Within r2SCAN+rVV10, KAgSe (P4/nmm, tetragonal) is found to have a rate of change of the band gap with pressure of 47.7 meV/GPa, a computed derivative of the band gap with respect to ln V of -1.62 eV, a computed volume deformation potential of the minimum direct band gap of -1.62 eV and a bulk modulus of 34.0 GPa.

C12H12BN8O4PbRe (P-1, triclinic) was studied in r2SCAN+rVV10, where its rate of change of the band gap with pressure equals -185 meV/GPa, its computed derivative of the band gap with respect to ln V equals 2.74 eV, its computed volume deformation potential of the minimum direct band gap equals 2.74 eV and its bulk modulus equals 14.8 GPa.

CdO (P6_3/mmc, hexagonal) was studied in DFT (r2SCAN), where its rate of change of the band gap with pressure equals 6.6 meV/GPa, its computed derivative of the band gap with respect to ln V equals -0.79 eV, its computed volume deformation potential of the minimum direct band gap equals -0.84 eV and its bulk modulus equals 120 GPa. When CdO (halite, Fm-3m) is measured, the bulk modulus is 148 GPa (static compression).

Ca2FeGaO5 (Pnma) was studied in r2SCAN+U, where its rate of change of the band gap with pressure equals -6.7 meV/GPa, its computed derivative of the band gap with respect to ln V equals 0.94 eV, its computed volume deformation potential of the minimum direct band gap equals 0.98 eV, its logarithmic volume derivative of the magnetic moment equals 0.08 and its bulk modulus equals 140 GPa.

Within DFT (r2SCAN), La2Cu2O2TeSe (P4mm, tetragonal) is found to have a rate of change of the band gap with pressure of -13.3 meV/GPa, a computed derivative of the band gap with respect to ln V of 1.01 eV, a computed volume deformation potential of the minimum direct band gap of 1.01 eV and a bulk modulus of 75.4 GPa.

Within DFT (r2SCAN), ZnInF3 (Pm-3m, cubic) is found to have a rate of change of the band gap with pressure of -13.5 meV/GPa, a computed derivative of the band gap with respect to ln V of 1.16 eV, a computed volume deformation potential of the minimum direct band gap of 0.55 eV and a bulk modulus of 85.8 GPa.

Within r2SCAN+rVV10, AgBiS2 (R-3m, rhombohedral) is found to have a rate of change of the band gap with pressure of 100 meV/GPa, a computed derivative of the band gap with respect to ln V of -4.36 eV, a computed volume deformation potential of the minimum direct band gap of 0.79 eV and a bulk modulus of 43.4 GPa.

KTlO2 (R-3m, rhombohedral) was studied in DFT (r2SCAN), where its rate of change of the band gap with pressure equals 39.0 meV/GPa, its computed derivative of the band gap with respect to ln V equals -3.30 eV, its computed volume deformation potential of the minimum direct band gap equals -3.81 eV and its bulk modulus equals 84.8 GPa.

BaSrAsI (R3m, rhombohedral) was studied in r2SCAN+rVV10, where its rate of change of the band gap with pressure equals -93.1 meV/GPa, its computed derivative of the band gap with respect to ln V equals 2.71 eV, its computed volume deformation potential of the minimum direct band gap equals 2.66 eV and its bulk modulus equals 29.1 GPa.

CuPtRhS4 (Imma) was studied in DFT (r2SCAN), where its rate of change of the band gap with pressure equals 1.1 meV/GPa, its computed derivative of the band gap with respect to ln V equals -0.12 eV and its bulk modulus equals 116 GPa.

Within r2SCAN+rVV10, chalcopyrite LiGaTe2 (I-42d, tetragonal) is found to have a rate of change of the band gap with pressure of -39.9 meV/GPa, a computed derivative of the band gap with respect to ln V of 1.26 eV, a computed volume deformation potential of the minimum direct band gap of -3.47 eV and a bulk modulus of 31.5 GPa.

Within r2SCAN+U, BaLa2CrO5 (Immm) is found to have a rate of change of the band gap with pressure of -52.6 meV/GPa, a computed derivative of the band gap with respect to ln V of 6.11 eV, a computed volume deformation potential of the minimum direct band gap of 5.96 eV, a logarithmic volume derivative of the magnetic moment of 0.16 and a bulk modulus of 116 GPa.